Computed values

Crystal & Space group & Functional & Shear modulus (Hill average) [GPa] & Young's modulus (Hill average) [GPa] & Highest zone-centre vibration of the computed cell [cm⁻¹] & Energy of mixing from CdS and CdSe in the F-43m structure [meV/atom] & Poisson's ratio (Hill average) & Longitudinal speed of sound in a polycrystal [km/s] \\
\hline
Cd2SeS & P-4m2 & PBEsol & 16.34 & 44.73 & 270.7 & 5.794 & 0.369 & 3.865 \\